Computed values

gold rhenium bromide (Au<sub>2</sub>ReBr<sub>6</sub>) [No. 87] was studied in r²SCAN+rVV10, where its calculated density equals 6.48 g/cc, its ΔE vs. competing phases equals 116 meV atom⁻¹ and its energy of cohesion equals 2.88 eV per atom.
Within r²SCAN+U, KSrTiOsO6 [#129] is found to have a calculated density of 6.39 g/cc, a ΔE vs. competing phases of 1 meV atom⁻¹ and a DOS at E<sub>F</sub> of 0.07 per eV per atom.
LiBe<sub>2</sub>BO<sub>4</sub> [No. 31] was studied in PBE, where its calculated density equals 2.89 g/cc, its ΔE vs. competing phases equals 11 meV atom⁻¹ and its energy of cohesion equals 6.03 eV per atom.
Within r2SCAN, maslovite (BiPtTe) is found to have a calculated density of 11.62 g/cc, a ΔE vs. competing phases of -7 meV atom⁻¹, an energy of cohesion of 3.78 eV per atom and a DOS at E<sub>F</sub> of 0.47 per eV per atom. Experimentally, BiPtTe (maslovite, Pa-3) has a density of 11.81 g/cm³.
TiMnSi [P-62m] was studied in r2SCAN, where its calculated density equals 5.08 g/cc, its ΔE vs. competing phases equals -104 meV atom⁻¹, its energy of cohesion equals 4.86 eV per atom and its DOS at E<sub>F</sub> equals 0.44 per eV per atom.
vanadium tin boride (V<sub>5</sub>SnB<sub>2</sub>) [No. 140] was studied in PBE, where its calculated density equals 6.50 g/cc, its ΔE vs. competing phases equals 106 meV atom⁻¹, its energy of cohesion equals 5.70 eV per atom and its DOS at E<sub>F</sub> equals 0.63 per eV per atom.
Within PBEsol, lithium strontium iron phosphide (LiSrFe<sub>4</sub>P<sub>4</sub>) [No. 123] is found to have a calculated density of 5.21 g/cc and a DOS at E<sub>F</sub> of 0.52 per eV per atom.
Within LDA, SrPbAlNbO6 [F-43m] is found to have a calculated density of 7.36 g/cc.
the Zr-Pd-Cd compound ZrPd<sub>3</sub>Cd<sub>2</sub> [No. 164] was studied in r2SCAN, where its calculated density equals 10.09 g/cc, its ΔE vs. competing phases equals 42 meV atom⁻¹, its energy of cohesion equals 3.89 eV per atom and its DOS at E<sub>F</sub> equals 0.67 per eV per atom.
Within r2SCAN, Li2TcO3 [C2/m] is found to have a calculated density of 5.10 g/cc, a ΔE vs. competing phases of -78 meV atom⁻¹ and an energy of cohesion of 5.01 eV per atom.
Within r2SCAN, the Rh-Zn-Al compound Rh<sub>2</sub>ZnAl [No. 123] is found to have a calculated density of 9.37 g/cc, a ΔE vs. competing phases of -10 meV atom⁻¹, an energy of cohesion of 4.84 eV per atom and a DOS at E<sub>F</sub> of 0.27 per eV per atom.
FeSbO<sub>4</sub> (iron antimonate) [No. 35] was studied in r²SCAN+U, where its calculated density equals 6.02 g/cc and its ΔE vs. competing phases equals 7 meV atom⁻¹. As measured, FeSbO4 (rutile, P42/mnm) has a density of 6 g/cm³ (powder).
Within PBEsol, titanium manganese hydride (TiMnH<sub>4</sub>) [No. 141] is found to have a calculated density of 4.80 g/cc and a DOS at E<sub>F</sub> of 0.41 per eV per atom.
ScZrSiP [No. 63] was studied in r2SCAN, where its calculated density equals 4.39 g/cc, its ΔE vs. competing phases equals 69 meV atom⁻¹, its energy of cohesion equals 5.71 eV per atom and its DOS at E<sub>F</sub> equals 0.38 per eV per atom.
Within r²SCAN+rVV10, calcium beryllium silicide (CaBe<sub>2</sub>Si<sub>2</sub>) [No. 139] is found to have a calculated density of 2.53 g/cc, an energy of cohesion of 4.20 eV per atom and a DOS at E<sub>F</sub> of 0.187 per eV per atom.
Within r2SCAN, potassium silver niobium oxide (KAgNb<sub>2</sub>O<sub>6</sub>) [No. 160] is found to have a calculated density of 5.57 g/cc, a ΔE vs. competing phases of 19 meV atom⁻¹ and an energy of cohesion of 5.78 eV per atom.